Calculated properties

At the r2SCAN level, NaMoO2 (C2/m) shows a total magnetic moment of 0.00 μB/formula unit.
According to r2SCAN+rVV10, germanium oxide (GeO2) (I4/mcm) has a net magnetic moment of 0.00 μB/formula unit.
According to r2SCANh, TlCu18In8Ga9O36 (P-3m1) has a magnetic moment per formula unit of 0.00 μB.
At the r2SCANh level, La3LuHf4O14 (R-3m) shows a total spin moment of 0.00 μB/formula unit.
According to r2SCAN+rVV10, NbMnPb2O6 (P2_1/c) has a magnetic moment of 0.00 μB per formula unit.
At the LDA level, α-PtTi shows a total magnetic moment of 0.00 μB per formula unit.
At the r2SCAN level, Li2WO4·H2O (Ama2) shows a net magnetic moment of 0.00 μB/formula unit.
According to PBE, NaCoMn2O6 (Cm) has a total moment μ_tot of 4.0 μB per formula unit.
At the rVV10 level, MnTi2Se3S3 (Cm) (remark: another spin order may be lower) shows a magnetic moment of 2.84 μB per formula unit.
At the PBE level, Ho3YN4 (Pm-3m) (remark: another spin order may be lower) shows a net moment of 12.04 μB/formula unit.
According to r2SCAN+rVV10, In4Na3Te8 (P422) has a total moment μ_tot of 0.00 μB per formula unit.
At the r2SCAN level, Sc2SeS (R-3m) shows a total spin moment per formula unit of 0.00 μB.
According to r2SCAN, TiZnMgGeN4 (I-4) has a total spin moment of 0.00 μB/formula unit.
According to PBE, BeLiSi (P6_3/mmc) has a net magnetic moment of 0.00 μB/formula unit.
According to r2SCAN, HfSi3 (Cmcm) has a total magnetic moment per formula unit of 0.00 μB.
According to HSEsol, FeCoF4 (Cmmm) (remark: another spin order may be lower) has a total magnetization per formula unit of 1.00 μB.
According to HSE06, high-temperature Ru2Ge3 has a net magnetic moment of 0.00 μB per formula unit.
According to HSE06, MgBe2P2O8 (R3) has a magnetic moment per formula unit of 0.00 μB.
At the r2SCAN level, Mg5Sc4Ho (P4/mmm) (remark: 4f moments left out; the magnetic order is undecided) shows a net moment per formula unit of 0.27 μB.
At the r2SCAN level, Ga5Au3Ba2 (Ibam) shows a total magnetic moment of 0.00 μB/formula unit.
According to PBEsol, GaIrCa2O6 (C2/m) (remark: other calculations of this phase find no net moment) has a magnetic moment per formula unit of 1.63 μB.
At the r2SCANh level, Cu16Sr7BaSi8Se32 (I222) shows a magnetic moment per formula unit of 0.00 μB.
According to r2SCAN, thallium(I) hexafluoroantimonate (TlSbF6) (R-3) has a total moment μ_tot of 0.00 μB per formula unit.
At the r2SCAN+U level, Pt3CoO6 (Cmmm) shows a magnetic moment per formula unit of 0.00 μB.
According to r2SCAN, Bi2PtIrO8 (P2/m) has a net magnetic moment of 0.00 μB per formula unit.
At the r2SCAN level, Al4NiGd (Cmcm) shows a magnetic moment of 0.00 μB per formula unit.
At the r2SCAN level, CoBaSi2 (Pmmn) shows a net moment of 0.00 μB/formula unit.
According to HSE06, InFeLa2O6 (P2_1/c) has a total magnetic moment of 0.00 μB per formula unit.
According to r2SCAN, Co3HfB2 (P6/mmm) has a magnetic moment of 0.00 μB per formula unit.
According to HSE06, RuCa26C27Se9 (P3m1) has a total spin moment of 0.00 μB per formula unit.
At the r2SCAN+rVV10 level, AlBSF4 (P-1) shows a magnetic moment of 0.00 μB/formula unit.
According to r2SCAN+U, Fe2Ba6O9 (Cmmm) has a net moment per formula unit of 0.00 μB.